Calculations on 211 MAX phase vanadium aluminium carbide with PBE yield a unit-cell volume of 96.04 Å³ and a number of atoms in the cell of 8.